Computed values

| formula | symmetry | method | result |
|---|---|---|---|
| Zr$_5$Ru$_4$In | P4/mmm | DFT-r2SCAN | field gradient Vzz (In) -4.69 ×10²¹ V/m²; field gradient's asymmetry (In) 0.00; quadrupole coupling size (In) 87.6 MHz; highest NQR line (In) 14.6 MHz |
| BaCaCdP$_2$ | Cmc2$_1$ | r²SCAN+rVV10 | field gradient Vzz (Ba) 5.61 ×10²¹ V/m²; field gradient's asymmetry (Ba) 0.93; quadrupole coupling size (Ba) 32.0 MHz; highest NQR line (Ba) 18.2 MHz; field gradient Vzz (Ca) 1.38 ×10²¹ V/m²; field gradient's asymmetry (Ca) 0.39 |
| K$_2$ZrI$_4$Cl$_2$ | C2/m | r²SCAN+rVV10 | field gradient Vzz (K) -0.83 ×10²¹ V/m²; field gradient's asymmetry (K) 0.21; quadrupole coupling size (K) 1.21 MHz; highest NQR line (K) 0.609 MHz; field gradient Vzz (Zr) -9.17 ×10²¹ V/m²; field gradient's asymmetry (Zr) 0.03 |
| α-Rh$_2$O$_3$ | - | DFT-r2SCAN | field gradient Vzz (Rh) 0.136 ×10²¹ V/m²; field gradient's asymmetry (Rh) 0.00; field gradient Vzz (O) -5.36 ×10²¹ V/m²; field gradient's asymmetry (O) 0.28; quadrupole coupling size (O) 3.32 MHz; highest NQR line (O) 0.981 MHz |
| Ca$_3$AuSb | P2$_1$/m | r²SCAN+rVV10 | field gradient Vzz (Sb) -9.46 ×10²¹ V/m²; field gradient's asymmetry (Sb) 0.76; quadrupole coupling size (Sb) 124 MHz; highest NQR line (Sb) 34.2 MHz |
| Y$_6$AgIn | I4/mmm | DFT-r2SCAN | field gradient Vzz (Ag) -5.32 ×10²¹ V/m²; field gradient's asymmetry (Ag) 0.00; field gradient Vzz (In) -0.45 ×10²¹ V/m²; field gradient's asymmetry (In) 0.00; quadrupole coupling size (In) 8.38 MHz; highest NQR line (In) 1.40 MHz |
| Ca$_2$Ni$_3$PdP$_4$ | P-4m2 | DFT-r2SCAN | field gradient Vzz (Ca) 0.26 ×10²¹ V/m²; field gradient's asymmetry (Ca) 0.01; quadrupole coupling size (Ca) 0.259 MHz; highest NQR line (Ca) 0.055 MHz |
| NbFeRuPt | Pmmm | DFT-r2SCAN | field gradient Vzz (Ru) -5.39 ×10²¹ V/m²; field gradient's asymmetry (Ru) 0.83; quadrupole coupling size (Ru) 60.0 MHz; highest NQR line (Ru) 16.3 MHz |
| LaIn$_2$Ge | P4mm | DFT-r2SCAN | field gradient Vzz (La) 5.89 ×10²¹ V/m²; field gradient's asymmetry (La) 0.00; quadrupole coupling size (La) 29.4 MHz; highest NQR line (La) 6.29 MHz; field gradient Vzz (In) 5.80 ×10²¹ V/m²; field gradient's asymmetry (In) 0.97 |
| TlGdMnSe$_3$ | Cmcm | r²SCAN+rVV10 | field gradient Vzz (Mn) -3.41 ×10²¹ V/m²; field gradient's asymmetry (Mn) 0.17; quadrupole coupling size (Mn) 27.2 MHz; highest NQR line (Mn) 8.11 MHz |
| YIrSbO | P4/nmm | DFT-r2SCAN | field gradient Vzz (Y) 8.95 ×10²¹ V/m²; field gradient's asymmetry (Y) 0.00; field gradient Vzz (Sb) -12.4 ×10²¹ V/m²; field gradient's asymmetry (Sb) 0.00; quadrupole coupling size (Sb) 163 MHz; highest NQR line (Sb) 48.8 MHz |
| Ag$_2$PtBr$_4$ | Cmce | r²SCAN+rVV10 | field gradient Vzz (Ag) -4.31 ×10²¹ V/m²; field gradient's asymmetry (Ag) 0.04 |